[GGA-PBE] YTiO3 (P6_3/mmc, hexagonal): unit cell volume (Z = 2) = 128.8 Å³, volume per atom = 12.88 Å³
[r²SCAN] CaAgW2O8 (P-1): unit cell volume (Z = 1) = 156.0 Å³, volume per atom = 13.00 Å³
[HSE] Y6MgC3S4 (R-3m, rhombohedral): unit cell volume (hexagonal axes, 42 atoms) = 787.1 Å³
[SCAN+rVV10] Hg2MgSSe2 (P-3m1, trigonal): unit cell volume (6 atoms) = 129.5 Å³
[r2SCAN+D3(BJ)] V4S5Se2Te (P3m1): unit cell volume (12 atoms) = 228.4 Å³
[DFT-LDA] MnZn (P4/mmm): unit cell volume = 24.75 Å³, number of formula units Z = 1
[r2SCAN+D3(BJ)] Hf3TiS8 (P2/m, monoclinic): unit cell volume = 256.9 Å³, number of formula units Z = 1
[HSE] CaAg4Au (R3m): unit cell volume (hexagonal axes, Z = 3) = 366.7 Å³
[r²SCAN] hafnium germanate (Cmmm, orthorhombic): unit cell volume (12 atoms) = 131.4 Å³
[optB88-vdW] BaCu4P2 (R-3m, rhombohedral): unit cell volume (hexagonal axes, Z = 3) = 357.0 Å³
[AM05] hafnium disilicide (Fddd, orthorhombic): unit cell volume = 375.0 Å³, number of atoms in the cell = 24
[r²SCAN] kotulskite (PdTe) (P63/mmc): unit cell volume = 86.96 Å³, number of formula units Z = 2
[r²SCAN] NbN (P-62m): unit cell volume (6 atoms) = 68.76 Å³
[HISS] Zn4Hg4TeSSe6 (Pm): unit cell volume (16 atoms) = 415.3 Å³
[GFN1-xTB (tight binding)] W3Se3S2Te (Cm, monoclinic) (remark: doubtful: it relaxed to a cell whose proportions differ from the given one's by over 8%): unit cell volume (Z = 2) = 324.3 Å³
[r2SCAN+rVV10] LiCu3TiS4 (P-43m, cubic): unit cell volume (9 atoms) = 161.3 Å³
[r²SCAN] Be5CN2 (I-4m2, tetragonal): unit cell volume = 109.1 Å³, number of atoms in the cell = 16
[r²SCAN] Lu3InCr6O24 (C2, monoclinic): unit cell volume = 904.4 Å³, number of formula units Z = 2
[r²SCAN] LaPt3Ga4 (P4/mmm, tetragonal): unit cell volume = 151.4 Å³, number of atoms in the cell = 8
[r2SCAN+rVV10] Rb2HgTiS4 (Fddd, orthorhombic): unit cell volume = 1860 Å³, number of formula units Z = 8
[PET-OMat-S (machine-learned potential)] Mg2InN (R-3m, rhombohedral): unit cell volume (hexagonal axes) = 207.6 Å³, number of atoms in the cell = 12, volume per atom = 17.30 Å³
[GGA-PBEsol] SbSc3O6 (R3, rhombohedral): unit cell volume (hexagonal axes, Z = 3) = 368.8 Å³, volume per atom = 12.29 Å³
[r²SCAN] V2IrPd5 (Amm2, orthorhombic): unit cell volume = 229.3 Å³, number of atoms in the cell = 16
[r²SCAN] Ba4Au3 (C2/m, monoclinic): unit cell volume = 593.2 Å³, number of formula units Z = 2
[PET-OMat-S (machine-learned potential)] Sc2PdAu (P4/mmm, tetragonal): unit cell volume (16 atoms) = 303.9 Å³
[HSE] Sr3Lu(BO3)3 (R-3, rhombohedral): unit cell volume (hexagonal axes) = 1242 Å³, number of atoms in the cell = 96, volume per atom = 12.94 Å³
[r²SCAN] Fe5BiSe4 (Immm, orthorhombic) (remark: not the ground state): unit cell volume = 379.3 Å³, number of formula units Z = 2, volume per atom = 18.96 Å³
[r²SCAN] VPd6Au5 (Cmmm): unit cell volume = 381.4 Å³, number of formula units Z = 2, volume per atom = 15.89 Å³
[r²SCAN] PdGaAl (F-43m, cubic): unit cell volume = 205.4 Å³, number of formula units Z = 4
[GGA-PBEsol] Na2LiCu3C6 (R32, rhombohedral): unit cell volume (hexagonal axes) = 664.1 Å³, number of formula units Z = 3
[GGA-PBE] CoNi3Si4 (Pm, monoclinic): unit cell volume = 96.78 Å³, number of atoms in the cell = 8
[r²SCAN] pyrochlore yttrium pyrogermanate (Fd-3m, cubic): unit cell volume (Z = 8) = 977.7 Å³